{"compound": "K3Tl3SnBr8", "space_group": "R-3m, no. 166", "method": "r²SCAN+rVV10 shifted to the HSE06 gap", "refractive index at 589 nm (E ⊥ c)": 1.97, "refractive index nc at 589 nm": 2.00}